Crystal & Symmetry & System & Method & Remark & Result & lab value \\
\hline
GeSb2Se2Te2 & - & neutral Se vacancy (6-fold site) in a sheet, 28-atom cell & PBEsol & doubtful & electron affinity (EA) 5.46 eV & - \\
B2 rhodium aluminide & - & - & revPBE & - & calculated energy band gap 0.00 eV & - \\
CsCoRuAs2 & I-4m2 & - & r2SCAN & - & volume 23.1 Å^3/atom & - \\
calcium pyrotantalate & P2_1 & - & r2SCAN & - & static dielectric constant 30.2 & Ca2Ta2O7 (monoclinic weberite polytype): static permittivity 22.6 (ceramic, microwave frequency, corrected for porosity) \\